DFT results

## PtS₂Cl₂ (space group No. 12)
HSE06+D3 results
shortest S–neighbor distance in the first coordination shell: 2.064 Å
distance from sulfur to the furthest atom in its first coordination sphere: 2.064 Å